Computed values

Calculations on orthorhombic In2BiLaO6 (Pmn21, no. 31) with MACE-MPA-0 (machine-learned potential) yield a unit cell volume of 285.9 Å³ and a number of atoms in the cell of 20.
Calculations on tetragonal Ga4Co9La (I4/mcm, no. 140) with r²SCAN yield a unit cell volume of 756.6 Å³ and a number of formula units Z of 4.
Calculations on tetragonal NiCoCaSb2 (I-4m2, no. 119) with MACE-MPA-0 (machine-learned potential) yield a unit cell volume of 202.4 Å³ and a number of formula units Z of 2.
Calculations on trigonal SrLi2Te2 (P-3m1, no. 164) with PBE yield a unit-cell volume of 145.2 Å³ and a number of formula units Z of 1.
Calculations on WN (Pnma) with mBEEF yield a conventional cell volume (Z = 4) of 79.42 Å³.
With r²SCAN, we obtain for tetragonal Ti2Ba2O5 (P4/mmm, no. 123) a unit cell volume (Z = 1) of 129.3 Å³.
With PBE, we obtain for tetragonal MoVC2 (P4/mmm, no. 123) a unit cell volume (Z = 1) of 39.08 Å³ and a volume per atom of 9.771 Å³.
Calculations on orthorhombic Nb3TaB4 (Pmm2, no. 25) with PBE yield a unit cell volume (8 atoms) of 91.52 Å³.
Calculations on tetragonal Li2ICl (P4/mmm, no. 123) with r²SCAN yield a cell volume of 89.97 Å³ and a number of formula units Z of 1.
Calculations on triclinic Zr33Pd8N30 (P-1, no. 2) with r²SCAN yield a volume of the unit cell (Z = 1) of 911.6 Å³ and a volume per atom of 12.84 Å³.
Calculations on PtIr2CuAl4 (P4mm) with PBEsol yield a unit-cell volume (8 atoms) of 107.8 Å³.
With r²SCAN, we obtain for monoclinic TaTiMg2N4 (P2/m, no. 10) a conventional cell volume (8 atoms) of 80.81 Å³.